## C2H9BKN (#14), Vac_B
r2SCAN+rVV10 with HSE06 band edges results
number of unpaired electrons per defect of charge +1: 0.00
number of unpaired electrons per defect of charge 0: 1
number of unpaired electrons per defect of charge -1: 0.00

## calcium bismuth vanadium oxide Ca2BiVO6 (#36), Ca_Bi
r2SCAN with HSE06 band edges results
number of unpaired electrons per defect of charge +2: 1
number of unpaired electrons per defect of charge 0: 1
number of unpaired electrons per defect of charge -1: 0.00

## CdZnS2 (P-4m2), Li on Zn's site
r2SCAN with HSE06 band edges results
remark: further charges may be stable
number of unpaired electrons per defect of charge 0: 1
number of unpaired electrons per defect of charge -1: 0.00

## bismuth telluride iodide (#11), Bi_Te
r2SCAN+rVV10 with HSE06 band edges results
remark: further charges may be stable
number of unpaired electrons per defect of charge +3: 0.00
number of unpaired electrons per defect of charge 0: 1
number of unpaired electrons per defect of charge -1: 0.00

## lanthanum magnesium aluminum sulfide La3MgAlS7 (#173), Vac_S, Wyck. 6c, x/a = 0.1, y/b = 0.58, z/c = 0.27
r2SCAN with HSE06 band edges results
number of unpaired electrons per defect of charge +2: 0.00
number of unpaired electrons per defect of charge 0: 0.00
number of unpaired electrons per defect of charge -1: 1

## AlVO4 (C2/m), O vacancy, site 4i at 0.14 0 0.01
r2SCAN with HSE06 band edges results
remark: further charges may be stable
number of unpaired electrons per defect of charge +2: 0.00
number of unpaired electrons per defect of charge +1: 1

## Ca2ZrTiSi2O10 (P-1), Li on Ca's site
r2SCAN with HSE06 band edges results
remark: further charges may be stable
number of unpaired electrons per defect of charge +2: 1
number of unpaired electrons per defect of charge +1: 0.00
number of unpaired electrons per defect of charge 0: 1
number of unpaired electrons per defect of charge -1: 0.00

## strontium tungsten oxide (#125), Vac_O
r2SCAN with HSE06 band edges results
number of unpaired electrons per defect of charge +2: 0.00
number of unpaired electrons per defect of charge +1: 1
number of unpaired electrons per defect of charge 0: 0.00
number of unpaired electrons per defect of charge -1: 1

## gamma-tantalum oxide nitride, Ta_i
r2SCAN with HSE06 band edges results
remark: further charges may be stable
number of unpaired electrons per defect of charge +5: 0.00
number of unpaired electrons per defect of charge +3: 0.00
number of unpaired electrons per defect of charge +2: 1
number of unpaired electrons per defect of charge +1: 0.00

## chalcopyrite zinc tin diphosphide (#122), Mn_Sn
r2SCAN with HSE06 band edges results
number of unpaired electrons per defect of charge +1: 2
number of unpaired electrons per defect of charge 0: 3
number of unpaired electrons per defect of charge -1: 4
number of unpaired electrons per defect of charge -2: 5

## double perovskite lanthanum magnesium titanate, Vac_La
r2SCAN with HSE06 band edges results
remark: further charges may be stable
number of unpaired electrons per defect of charge +2: 1
number of unpaired electrons per defect of charge +1: 0.00
number of unpaired electrons per defect of charge -2: 1
number of unpaired electrons per defect of charge -3: 0.00

## TbSF (P4/nmm), S vacancy
r2SCAN with HSE06 band edges results
remark: further charges may be stable
number of unpaired electrons per defect of charge +2: 0.00
number of unpaired electrons per defect of charge +1: 1

## K₂Zn(H₂P₂O₇)₂·2H₂O (P-1, No. 2), Zn antisite on the K site
r2SCAN with HSE06 band edges results
number of unpaired electrons per defect of charge +1: 0.00
number of unpaired electrons per defect of charge 0: 1
number of unpaired electrons per defect of charge -1: 0.00

## beta-La2WO6, N_O, site at 0.0 0.29 0.82, multiplicity 4, Wyckoff letter a
r2SCAN with HSE06 band edges results
number of unpaired electrons per defect of charge +3: 0.00
number of unpaired electrons per defect of charge +2: 1
number of unpaired electrons per defect of charge +1: 0.00
number of unpaired electrons per defect of charge -1: 0.00

## ScVO2(SeO3)2 (#14), Mo_V
r2SCAN with HSE06 band edges results
number of unpaired electrons per defect of charge +1: 0.00
number of unpaired electrons per defect of charge 0: 1
number of unpaired electrons per defect of charge -1: 0.00

## Be2Si2As3P (#5), O_P
r2SCAN with HSE06 band edges results
number of unpaired electrons per defect of charge +1: 0.00
number of unpaired electrons per defect of charge 0: 1
number of unpaired electrons per defect of charge -1: 0.00

## Mg2CdZnO4 (I-42m), Mg vacancy
r2SCAN with HSE06 band edges results
number of unpaired electrons per defect of charge +2: 2
number of unpaired electrons per defect of charge -1: 1
number of unpaired electrons per defect of charge -2: 0.00

## AgCuO2 (C2/m), F on O's site
r2SCAN with HSE06 band edges results
number of unpaired electrons per defect of charge +1: 0.00
number of unpaired electrons per defect of charge 0: 1

## Ca2PdO4 (Pbam), Pd on Ca's site
r2SCAN with HSE06 band edges results
remark: further charges may be stable
number of unpaired electrons per defect of charge +2: 0.00
number of unpaired electrons per defect of charge +1: 1
number of unpaired electrons per defect of charge 0: 0.00

## La3Cu3Sb4 (I-43d), C on Sb's site
r2SCAN with HSE06 band edges results
number of unpaired electrons per defect of charge 0: 1
number of unpaired electrons per defect of charge -1: 0.00

## zinc(II) oxide, Pd_Zn
r2SCAN with HSE06 band edges results
number of unpaired electrons per defect of charge +1: 3
number of unpaired electrons per defect of charge 0: 2
number of unpaired electrons per defect of charge -1: 1

## fresnoite (Ba2TiSi2O8), Al_Ti
r2SCAN with HSE06 band edges results
remark: further charges may be stable
number of unpaired electrons per defect of charge +3: 0.00
number of unpaired electrons per defect of charge +2: 1
number of unpaired electrons per defect of charge 0: 1
number of unpaired electrons per defect of charge -1: 0.00

## Al2Si2O7 (#12), Ti_Al
r2SCAN with HSE06 band edges results
remark: The perfect crystal gains by a distortion that a defect or a carrier set off in another calculation, so it is probably unstable at 0 K, and these numbers are for the undistorted form; Its formation energy is below zero at every Fermi level, so either the crystal takes up this defect in bulk, or a competing phase that would limit it isn't listed
number of unpaired electrons per defect of charge +1: 0.00
number of unpaired electrons per defect of charge 0: 1
number of unpaired electrons per defect of charge -1: 2
number of unpaired electrons per defect of charge -3: 2

## strontium calcium oxide SrCa3O4 (#221), La_Ca
r2SCAN with HSE06 band edges results
remark: further charges may be stable
number of unpaired electrons per defect of charge +1: 0.00
number of unpaired electrons per defect of charge 0: 1

## Mg2Cd2TeSe3 (#5), Li_Cd
r2SCAN+rVV10 with HSE06 band edges results
remark: further charges may be stable
number of unpaired electrons per defect of charge 0: 1
number of unpaired electrons per defect of charge -1: 0.00

## calcium scandium oxide (#63), Zr_Sc
r2SCAN with HSE06 band edges results
remark: further charges may be stable
number of unpaired electrons per defect of charge +1: 0.00
number of unpaired electrons per defect of charge 0: 1

## cesium sodium telluride CsNaTe (#129), Fe_Na
r2SCAN+rVV10 with HSE06 band edges results
number of unpaired electrons per defect of charge +2: 5
number of unpaired electrons per defect of charge +1: 4
number of unpaired electrons per defect of charge 0: 3

## Bi2OS2 (#129), Cr_Bi, Wyck. 2c, x/a = 0.25, y/b = 0.25, z/c = 0.09
r2SCAN+rVV10 with HSE06 band edges results
number of unpaired electrons per defect of charge +4: 3

## ZrSnS3 (Pnma), Sn on Zr's site
r2SCAN+rVV10 with HSE06 band edges results
number of unpaired electrons per defect of charge 0: 0.00
number of unpaired electrons per defect of charge -1: 1
number of unpaired electrons per defect of charge -2: 0.00

## bismuth orthovanadate (#60), F_O, 8d: 0.15, 0.31, 0.04
r2SCAN with HSE06 band edges results
number of unpaired electrons per defect of charge +1: 0.00
number of unpaired electrons per defect of charge 0: 1

## vanadia (#12), Cl_O, site multiplicity 4, Wyckoff letter i, coordinates 0.15, 0, 0.48
r2SCAN+rVV10 with HSE06 band edges results
remark: further charges may be stable
number of unpaired electrons per defect of charge +1: 0.00
number of unpaired electrons per defect of charge 0: 1

## cadmium zinc selenide Cd3ZnSe4 (#215), Mn_Zn
r2SCAN+rVV10 with HSE06 band edges results
number of unpaired electrons per defect of charge 0: 5